DFT results

Crystal & Symmetry & Theory & Unit cell volume [Å³] & Number of formula units Z \\
\hline
Co$_{2}$U$_{3}$Ge$_{7}$ & #65 & DFT-r2SCAN & 435.8 & 2 \\